DFT results

Within PET-OMat-S (machine-learned potential), TaNbNiAl [F-43m] is found to have a unit-cell volume (Z = 4) of 251.8 Å³.
Sc6InBi2S3 [C2/m] was studied in MACE-MPA-0 (machine-learned potential), where its unit cell volume equals 516.5 Å³ and its number of atoms in the cell equals 24.
Au3As [Pm-3m] was studied in r²SCAN+D3(BJ), where its unit cell volume equals 115.1 Å³ and its number of atoms in the cell equals 4.
Ti4V3C2N5 [R-3m] was studied in DFT (r2SCAN), where its unit cell volume (hexagonal axes) equals 388.1 Å³ and its number of atoms in the cell equals 42.